Formula	Symmetry	Theory	Remark	Result
TiW2NbSi4 (titanium tungsten niobium silicide)	Pmm2, No. 25	BLYP	doubtful: it relaxed to a cell whose proportions differ from the given one's by over 8%	unit cell volume (8 atoms) 128.4 Å³
intermetallic ZrPtPb	F-43m, No. 216	r²SCAN+rVV10	-	volume of the unit cell 267.6 Å³; number of formula units Z 4; volume per atom 22.30 Å³
CuCdZn2O4 (copper cadmium zinc oxide)	Pm, No. 6	PBEsol	-	unit-cell volume 106.2 Å³; number of atoms in the cell 8
SnPb3S4 (tin lead sulfide)	Pm, No. 6	rev-vdW-DF2	-	unit cell volume 208.8 Å³; number of atoms in the cell 8